[PBEsol] ThMn12-type Be12Ti: unit-cell volume = 220.4 Å³, number of formula units Z = 2
[MACE-MPA-0 (machine-learned potential)] Pd5CuSn2 (#25): unit-cell volume = 129.2 Å³, number of formula units Z = 1
[r2SCAN] Zn2Al (Pmma): unit-cell volume (12 atoms) = 179.5 Å³
[HSE03] Ge3Pb3C2 (#160): unit-cell volume (hexagonal axes) = 518.5 Å³, number of atoms in the cell = 24
[PBE] Nd2NiZn4Ga4 (P4/mmm): unit-cell volume = 212.4 Å³, number of formula units Z = 1
[r²SCAN+U] orthorhombic perovskite sodium nickel fluoride: unit-cell volume (20 atoms) = 225.8 Å³
[rev-vdW-DF2] Sn2PtS4Se2 (#12): unit-cell volume (Z = 2) = 413.9 Å³
[PBEsol] SnPbScI7 (#8): unit-cell volume = 758.4 Å³, number of formula units Z = 2
[r2SCAN] Mg2HfZr3In6 (#107): unit-cell volume = 527.7 Å³, number of formula units Z = 2
[r2SCAN] L21 ScCu2Ga: unit-cell volume (Z = 4) = 230.6 Å³
[PBEsol] Gd3AlO (#115): unit-cell volume (5 atoms) = 105.6 Å³, volume per atom = 21.12 Å³
[HSEsol] defect chalcopyrite cadmium indium telluride: unit-cell volume = 484.7 Å³, number of atoms in the cell = 14
[r2SCAN] YAgSi (#189): unit-cell volume (9 atoms) = 180.0 Å³
[MACE-MPA-0 (machine-learned potential)] HfZr2MoN4 (#8): unit-cell volume = 190.0 Å³, number of formula units Z = 2
[r²SCAN+rVV10] BiSnBr2 (P21/m): unit-cell volume (16 atoms) = 539.7 Å³, volume per atom = 33.73 Å³
[optPBE-vdW] SiSbTe3 (#148): unit-cell volume (hexagonal axes) = 1023 Å³, number of atoms in the cell = 30
[PBEsol] Y4BS3 (#65): unit-cell volume (16 atoms) = 321.7 Å³
[PET-OMat-S+D3(BJ) (machine-learned potential)] HfSn3SSe7 (#156): unit-cell volume (12 atoms) = 300.0 Å³
[PBE+D3(BJ)] VW2MoSe8 (#187): unit-cell volume (12 atoms) = 236.1 Å³
[PBEsol] V4Co4SiGe3 (#215): unit-cell volume (12 atoms) = 159.7 Å³, volume per atom = 13.31 Å³
[HSE06] lanthanum tantalate (#51): unit-cell volume = 160.6 Å³, number of formula units Z = 2
[BEEF-vdW] Au7Li (#139): unit-cell volume (Z = 2) = 288.6 Å³, volume per atom = 18.04 Å³
[MS-PBEl] WTiSiC3 (#156): unit-cell volume = 73.17 Å³, number of atoms in the cell = 6
[r2SCAN] IrRu6 (R-3m): unit-cell volume (hexagonal axes) = 286.5 Å³, number of atoms in the cell = 21